Computed values

Compound & Symmetry & Theory & Result \\
\hline
Ti-Pd-In compound Ti2Pd2In & P4/mbm, no. 127 & r2SCAN & Im ε_inter at ħω = 3 eV 10; Im ε_inter at ħω = 5 eV 11 \\
Sr2Sc4As3O2 & I4/mmm, no. 139 & r2SCAN & Im ε_inter at ħω = 3 eV 4.7; Im ε_inter at ħω = 5 eV 7.3 \\
Ba-Au-Zn compound BaAuZn & P-6m2, no. 187 & r2SCAN & Im ε_inter at ħω = 0.5 eV 38; Im ε_inter at ħω = 0.75 eV 31; Im ε_inter at ħω = 1 eV 34; Im ε_inter at ħω = 1.25 eV 24; Im ε_inter at ħω = 1.5 eV 14; Im ε_inter at ħω = 2 eV 14 \\
Ca-Mg-Au-In compound Ca2MgAu2In3 & Cm, no. 8 & r2SCAN & Im ε_inter at ħω = 0.5 eV 55; Im ε_inter at ħω = 0.75 eV 36; Im ε_inter at ħω = 1 eV 30; Im ε_inter at ħω = 1.25 eV 26; Im ε_inter at ħω = 1.5 eV 22; Im ε_inter at ħω = 2 eV 23 \\
nickel rhodium selenide Ni2RhSe4 & P-1, no. 2 & r2SCAN & Im ε_inter at ħω = 0.5 eV 39; Im ε_inter at ħω = 0.75 eV 39; Im ε_inter at ħω = 1 eV 30; Im ε_inter at ħω = 1.25 eV 25; Im ε_inter at ħω = 1.5 eV 22; Im ε_inter at ħω = 2 eV 19 \\
NbNi4Rh & F-43m & r2SCAN & Im ε_inter at ħω = 3 eV 22; Im ε_inter at ħω = 5 eV 7.0 \\
strontium palladium silicide Sr2Pd5Si4 & Cmce, no. 64 & r2SCAN & Im ε_inter at ħω = 0.5 eV 68; Im ε_inter at ħω = 0.75 eV 34; Im ε_inter at ħω = 1 eV 20; Im ε_inter at ħω = 1.25 eV 16; Im ε_inter at ħω = 1.5 eV 18; Im ε_inter at ħω = 2 eV 13 \\
SrMgIrO6 & P312 & r2SCAN & Im ε_inter at ħω = 0.5 eV 13; Im ε_inter at ħω = 0.75 eV 1.2; Im ε_inter at ħω = 1 eV 0.12; Im ε_inter at ħω = 1.25 eV 3.2; Im ε_inter at ħω = 1.5 eV 6.3; Im ε_inter at ħω = 2 eV 13 \\